formula & space group & functional & remark & bulk over shear modulus & longitudinal sound speed [km/s] & transverse sound speed [km/s] & mean sound speed [km/s] & Debye temperature [K] & minimum lattice thermal conductivity [W/(m K)] \\
\hline
Ta4Rh & I4/m & r²SCAN & metallic, and in good metals electrons carry most of the heat & 3.02 & 4.48 & 2.15 & 2.42 & 279 & 0.74 \\